Simulation summary

- ZrTi$_2$NiPd$_3$As$_4$ in Pm: r2SCAN elastic stiffness C11 183 GPa, elastic stiffness C12 104 GPa, elastic stiffness C13 95.4 GPa, elastic stiffness C22 194 GPa, elastic stiffness C23 112 GPa, elastic stiffness C33 254 GPa
- LaNi$_3$Au$_2$ in P6/mmm: r2SCAN electric field gradient V$_{zz}$ at La 13.5 ×10²¹ V/m², EFG asymmetry (La) 0.00, magnitude of C$_Q$(La) 67.1 MHz, max. NQR freq. (La) 14.4 MHz, electric field gradient V$_{zz}$ at Ni 2.58 ×10²¹ V/m², EFG asymmetry (Ni) 0.58
- Er(OH)2Br in P21/m: r2SCAN+rVV10 in-plane electron effective mass 1.2 m0, density of states effective mass for electrons 1.1 m0, conduction band effective density of states N$_c$ at 300 K 3e+19 cm^-3, gap to the next-higher conduction band 0.59 eV, hole effective mass m$_h$* 1.7 m0, in-plane hole effective mass 1.2 m0
- Cs$_7$TaP$_4$ in Pmn2$_1$: r2SCAN+rVV10 average volume of cesium atoms by Bader partitioning 38.5 Å^3, average volume of tantalum atoms by Bader partitioning 16.9 Å^3, average volume of phosphorus atoms by Bader partitioning 41.4 Å^3